Simulation summary

With optB88-vdW, we obtain for the lead manganese oxide Pb2MnO4 in P-42_1c a spin moment of manganese of 2.34 μ_B.